First-principles data

We ran r²SCAN on Al₃Ru₂Ni (P4/mmm) and found that its σ_abs/V for a small spherical nanoparticle in water at λ = 400–700 nm is 22 μm²/μm³ and its σ_abs/V for a small spherical nanoparticle in water at λ = 700–1350 nm is 7.8 μm²/μm³.

We ran r2SCAN+rVV10 on PtBa₂ (P3̄m1) and found that its σ_abs/V for a small spherical nanoparticle in water at λ = 400–700 nm is 31 μm²/μm³ and its σ_abs/V for a small spherical nanoparticle in water at λ = 700–1350 nm is 11 μm²/μm³.

When LaPdGa2Ge (Imm2) is calculated with r²SCAN, the σ_abs/V for a small spherical nanoparticle in water at λ = 400–700 nm is 14 μm²/μm³ and the σ_abs/V for a small spherical nanoparticle in water at λ = 700–1350 nm is 4.5 μm²/μm³.

We ran r²SCAN on Ag₆YCa₅ (Cmmm) and found that its σ_abs/V for a small spherical nanoparticle in water at λ = 400–700 nm is 45 μm²/μm³ and its σ_abs/V for a small spherical nanoparticle in water at λ = 700–1350 nm is 8.6 μm²/μm³.

When Zr₄MgSc₂ (Cmmm) is calculated with r²SCAN, the σ_abs/V for a small spherical nanoparticle in water at λ = 400–700 nm is 16 μm²/μm³ and the σ_abs/V for a small spherical nanoparticle in water at λ = 700–1350 nm is 5.0 μm²/μm³.

We ran r²SCAN on RuTiBaP₂ (I4̄m2) and found that its σ_abs/V for a small spherical nanoparticle in water at λ = 400–700 nm is 16 μm²/μm³ and its σ_abs/V for a small spherical nanoparticle in water at λ = 700–1350 nm is 6.8 μm²/μm³.

We ran r²SCAN on PtY₄Ge₈ (Pmm2) and found that its σ_abs/V for a small spherical nanoparticle in water at λ = 400–700 nm is 15 μm²/μm³ and its σ_abs/V for a small spherical nanoparticle in water at λ = 700–1350 nm is 6.5 μm²/μm³.

We ran r²SCAN on Mn₃V₂Zr (P4/mmm) and found that its σ_abs/V for a small spherical nanoparticle in water at λ = 400–700 nm is 12 μm²/μm³ and its σ_abs/V for a small spherical nanoparticle in water at λ = 700–1350 nm is 6.0 μm²/μm³.

When LaAu2As2 (I4/mmm) is calculated with r²SCAN, the σ_abs/V for a small spherical nanoparticle in water at λ = 400–700 nm is 13 μm²/μm³ and the σ_abs/V for a small spherical nanoparticle in water at λ = 700–1350 nm is 5.1 μm²/μm³.

When Al₂Pt₉Sb (P4/mmm) is calculated with r²SCAN, the σ_abs/V for a small spherical nanoparticle in water at λ = 400–700 nm is 9.0 μm²/μm³ and the σ_abs/V for a small spherical nanoparticle in water at λ = 700–1350 nm is 2.2 μm²/μm³.

We ran r²SCAN on Pt₄TaMg₃ (P4/mmm) and found that its σ_abs/V for a small spherical nanoparticle in water at λ = 400–700 nm is 19 μm²/μm³ and its σ_abs/V for a small spherical nanoparticle in water at λ = 700–1350 nm is 3.6 μm²/μm³.

We ran r²SCAN on Ca2RhAg3 (R-3m) and found that its σ_abs/V for a small spherical nanoparticle in water at λ = 400–700 nm is 21 μm²/μm³ and its σ_abs/V for a small spherical nanoparticle in water at λ = 700–1350 nm is 5.8 μm²/μm³.

When TaYN₂ (R3̄m) is calculated with r²SCAN, the σ_abs/V for a small spherical nanoparticle in water at λ = 400–700 nm is 49 μm²/μm³ and the σ_abs/V for a small spherical nanoparticle in water at λ = 700–1350 nm is 2.7 μm²/μm³.

We ran r²SCAN on Sn₅Mg₃ (P4/mmm) and found that its σ_abs/V for a small spherical nanoparticle in water at λ = 400–700 nm is 6.8 μm²/μm³ and its σ_abs/V for a small spherical nanoparticle in water at λ = 700–1350 nm is 1.4 μm²/μm³.

We ran r²SCAN on Al₄Cu₃PdY₂ (P4̄m2) and found that its σ_abs/V for a small spherical nanoparticle in water at λ = 400–700 nm is 28 μm²/μm³ and its σ_abs/V for a small spherical nanoparticle in water at λ = 700–1350 nm is 4.4 μm²/μm³.

When Sc2Pd (Fd-3m) is calculated with r²SCAN, the σ_abs/V for a small spherical nanoparticle in water at λ = 400–700 nm is 17 μm²/μm³ and the σ_abs/V for a small spherical nanoparticle in water at λ = 700–1350 nm is 5.7 μm²/μm³.

When Cu₂SrLi₂As₂ (R3̄m) is calculated with r²SCAN, the σ_abs/V for a small spherical nanoparticle in water at λ = 400–700 nm is 11 μm²/μm³ and the σ_abs/V for a small spherical nanoparticle in water at λ = 700–1350 nm is 1.2 μm²/μm³.

We ran r²SCAN on AlGd₃O (Pm3̄m) and found that its σ_abs/V for a small spherical nanoparticle in water at λ = 400–700 nm is 19 μm²/μm³ and its σ_abs/V for a small spherical nanoparticle in water at λ = 700–1350 nm is 4.5 μm²/μm³.

We ran r²SCAN on NiZrBN (P4/nmm) and found that its σ_abs/V for a small spherical nanoparticle in water at λ = 400–700 nm is 18 μm²/μm³ and its σ_abs/V for a small spherical nanoparticle in water at λ = 700–1350 nm is 6.6 μm²/μm³.

When Hf₅B₆ (Cmmm) is calculated with r²SCAN, the σ_abs/V for a small spherical nanoparticle in water at λ = 400–700 nm is 15 μm²/μm³ and the σ_abs/V for a small spherical nanoparticle in water at λ = 700–1350 nm is 7.8 μm²/μm³.

We ran r²SCAN on Sc2PtGe2 (P4/mbm) and found that its σ_abs/V for a small spherical nanoparticle in water at λ = 400–700 nm is 12 μm²/μm³ and its σ_abs/V for a small spherical nanoparticle in water at λ = 700–1350 nm is 5.1 μm²/μm³.

When AlNi₂Mg₂ (Immm) is calculated with r²SCAN, the σ_abs/V for a small spherical nanoparticle in water at λ = 400–700 nm is 19 μm²/μm³ and the σ_abs/V for a small spherical nanoparticle in water at λ = 700–1350 nm is 6.3 μm²/μm³.

When Ca2Pd2Bi (Immm) is calculated with r²SCAN, the σ_abs/V for a small spherical nanoparticle in water at λ = 400–700 nm is 20 μm²/μm³ and the σ_abs/V for a small spherical nanoparticle in water at λ = 700–1350 nm is 6.5 μm²/μm³.

When SnAu₂U (I4/mmm) is calculated with r²SCAN, the σ_abs/V for a small spherical nanoparticle in water at λ = 400–700 nm is 19 μm²/μm³ and the σ_abs/V for a small spherical nanoparticle in water at λ = 700–1350 nm is 3.3 μm²/μm³.